Crystal & Symmetry & Case & Method & Remark & Result \\
\hline
LaMg6Ag4 & P-6m2 & - & r2SCAN & - & rigidity modulus 20.3 GPa; Young's modulus 54.5 GPa; Poisson ratio 0.34; D$_{calc}$ 5.00 g/cm3; inverse volume compressibility 56.4 GPa; universal anisotropy 0.54 \\
2D heterostructure GaSe/Sb$_2$Te$_3$ & - & - & HSE06 with r2SCAN's spin-orbit shift & - & calculated band gap E$_g$ of Sb$_2$Te$_3$ 0.718 eV; calculated band gap E$_g$ of GaSe 2.98 eV \\
orthorhombic K$_2$CuP & Cmcm & free carriers (electrons) & HSE06 with spin–orbit coupling & - & Seebeck coefficient S at T = 600 K and doping concentration 1e+18 cm⁻³ -494 μV K⁻¹; Seebeck coefficient S at T = 600 K and doping concentration 1e+19 cm⁻³ -299 μV K⁻¹; Seebeck coefficient S at T = 600 K and doping concentration 1e+20 cm⁻³ -127 μV K⁻¹ \\
triclinic CuAlCOCl$_4$ & P-1 & - & HSE06+BSE & - & binding energy E$_{bind}$ of the lowest momentum-direct exciton 3.172 eV; energy of the lowest optically active exciton 2.464 eV \\
monoclinic GeBr$_2$F$_{10}$ & P2$_1$/c & hole carriers & r2SCAN with spin–orbit coupling & The holes are so heavy that they may hop rather than move in bands, which the calculation assumes & Seebeck coefficient S at T = 600 K and doping concentration 1e+18 cm⁻³ 837 μV K⁻¹; Seebeck coefficient S at T = 600 K and doping concentration 1e+19 cm⁻³ 638 μV K⁻¹; Seebeck coefficient S at T = 600 K and doping concentration 1e+20 cm⁻³ 440 μV K⁻¹; Seebeck coefficient S at T = 600 K and doping concentration 1e+21 cm⁻³ 241 μV K⁻¹ \\
monoclinic Sr$_3$ZrSi$_2$O$_9$ & P2$_1$/c & - & r2SCAN & - & C$_{44}$ 58.2 GPa; C$_{55}$ 61.3 GPa; C$_{66}$ 47.4 GPa; C$_{15}$ 15.5 GPa; C$_{25}$ 4.5 GPa; C$_{35}$ 2.8 GPa \\
tetragonal Cu$_2$InBSe$_4$ & I-4 & free carriers (electrons) & HSE06 with spin–orbit coupling & - & Seebeck coefficient S at T = 300 K and doping concentration 1e+18 cm⁻³ -248 μV K⁻¹; Seebeck coefficient S at T = 300 K and doping concentration 1e+19 cm⁻³ -91 μV K⁻¹; Seebeck coefficient S at T = 300 K and doping concentration 1e+20 cm⁻³ -27 μV K⁻¹ \\
orthorhombic ordered Ga$_{0.25}$Al$_{0.75}$N & Pmn2$_1$ & - & r2SCAN & - & position of the strongest Raman peak 600 cm-1; Raman peak area percent (strongest line) 21; scattering efficiency of the strongest Raman line 29 ×10⁻⁹ per cm per sr; sum of the scattering efficiencies of all Raman lines 140 ×10⁻⁹ per cm per sr; orientationally averaged clamped-ion permittivity 4.47 \\
KZr2(AsO4)3 & R-3c & - & r2SCAN & - & conduction-band density-of-states effective mass 8.7 m₀; conduction-band effective DOS at 300 K 6.5e+20 per cm³; gap to the next-higher conduction band 0.01 eV; hole eff. mass 2.5 m₀; hole DOS effective mass 2.6 m₀; N$_v$ at 300 K 1.1e+20 per cm³ \\
tetragonal Sr$_2$AgGa & P4/mmm & - & r2SCAN & - & mean atomic volume 29.6 A^3/atom \\
orthorhombic Ba$_2$RhP & Amm2 & - & HSE06 & - & calculated bandgap energy 0.00 eV \\
rhombohedral In$_2$Ga$_3$As$_4$Sb & R3m & under biaxial strain of -1% in the (0001) plane & PBEsol & without LO-TO splitting & ω$_{max}$(Γ) 250 cm-1 \\
cubic BaLaAlTiO$_6$ & F-43m & - & r2SCAN & - & D$_{calc}$ 6.28 g/cm3; cohesive energy (E$_{coh}$) 6.59 eV/atom \\
tetragonal Ag$_7$Al & I4/mmm & - & r2SCAN & - & mean atomic volume 17.0 A^3/atom \\
orthorhombic CaBi$_2$ & Cmcm & - & r2SCAN with spin–orbit coupling & The undoped crystal's own electrons and holes change the coefficient by 10 μV/K or more up to 10²¹ per cm³ at 300 K, up to 10²¹ at 600 K and up to 10²¹ at 900 K, and the second set's often at heavier doping and lower temperature too. Those values, of which some even have their sign reversed, hang on the overlap, and on giving electrons and holes the same relaxation time. r2SCAN can close a real gap & equilibrium electron-hole pair density of the undoped crystal at 300 K 1.1e+21 per cm³; equilibrium electron-hole pair density of the undoped crystal at 600 K 1.1e+21 per cm³; equilibrium electron-hole pair density of the undoped crystal at 900 K 1.2e+21 per cm³ \\
Al2SbAs & P-4m2 & self-trapped electron & r2SCAN+rVV10 & no self-trapped carrier was found & trapping energy 0.00 eV \\